Calculated properties

According to PBEsol, Cd6Au (R-3) has a ρ of 10.25 g cm⁻³, a mean NN distance of 2.911 Å, a lattice parameter a of 7.726 Å, a c-axis lattice parameter of 8.197 Å and an Au-site bond length averaged over the 12 nearest neighbours of 3.031 Å.

At the r2SCAN+U level, RhCoSr₂O₆ (C2/m) shows a ρ of 6.03 g cm⁻³.

According to r2SCAN+rVV10, Ti₁₇Ta₁₁.₅Al₃.₅O₆₈ glass (remark: a learned potential made the glass) has a mass density of 5.371 g cm⁻³, a Young's modulus of 97.242 GPa, a mean cationic coordination number ⟨CN⟩ of 5.365, a mean bond distance of 1.923 Å and an energy of formation of -3.167 eV atom⁻¹.

At the r2SCAN level, SrAu3Ga2 (P6/mmm) shows a ρ of 10.97 g cm⁻³, a mean NN distance of 2.781 Å, a lattice parameter a of 5.957 Å, a c-axis lattice parameter of 4.030 Å and an Au-site bond length averaged over the 8 nearest neighbours of 2.814 Å.

According to PBEsol, SrMnNiGa2 (C2) has a ρ of 6.142 g cm⁻³, a mean NN distance of 2.551 Å, a lattice parameter a of 5.667 Å, a b of 17.29 Å, a c-axis lattice parameter of 6.301 Å and a lattice parameter β (conventional cell) of 116.5 degrees.

At the r2SCAN+U level, MoNiCa₂O₆ (R3) shows a ρ of 4.41 g cm⁻³ and a decomposition energy (negative if stable) of 131 meV per atom.

At the r2SCAN+rVV10 level, an amorphous solid of 80.5% In2O3, 16.5% SnO2, 3.1% ZnO by moles (remark: a learned potential made the glass) shows a mass density of 6.89 g cm⁻³.

According to r2SCAN+rVV10, amorphous Sb46Se54 (remark: a learned potential made the glass) has a mass density of 5.335 g cm⁻³, a Young's modulus of 19.219 GPa, a mean number of nearest neighbours of 2.580 and an energy of formation of -0.153 eV atom⁻¹.

According to r2SCAN+U, MgMo2O4 (Fd-3m) has a ρ of 5.49 g cm⁻³ and a decomposition energy (negative if stable) of -4 meV per atom.

According to r2SCAN+rVV10, ZrY₃O (Pm3̄m) (ISPIN = 1) has a ρ of 5.53 g cm⁻³, a cohesive energy of 5.54 eV atom⁻¹ and a DOS(EF) of 1.117 per eV per atom.

According to r2SCAN, SnFeBa (Cmcm) has a ρ of 5.73 g cm⁻³, a decomposition energy (negative if stable) of 90 meV per atom, a cohesive energy of 3.79 eV atom⁻¹ and a DOS(EF) of 0.44 per eV per atom.

According to r2SCAN, Ac3Os (P6322) has a ρ of 9.02 g cm⁻³, a decomposition energy (negative if stable) of 20 meV per atom, a cohesive energy of 4.73 eV atom⁻¹ and a DOS(EF) of 0.84 per eV per atom.

Measurements on LiBH4 (phase not stated) find a density of 0.66 g/cm³ (298 K, orthorhombic). At the r2SCAN level, high-temperature lithium tetrahydridoborate shows a ρ of 0.66 g cm⁻³, a decomposition energy (negative if stable) of 35 meV per atom and a cohesive energy of 3.19 eV atom⁻¹.

According to r2SCAN+rVV10, CdOI₂ (P1̄) has a ρ of 5.56 g cm⁻³, a decomposition energy (negative if stable) of 37 meV per atom and a cohesive energy of 2.42 eV atom⁻¹.

According to r2SCAN+U, Ca2MnVO6 (P-1) has a ρ of 4.31 g cm⁻³.

According to PBEsol, Ba₁₀Ir₃O₂₀ (C2) has a ρ of 6.90 g cm⁻³ and a decomposition energy (negative if stable) of 21 meV per atom.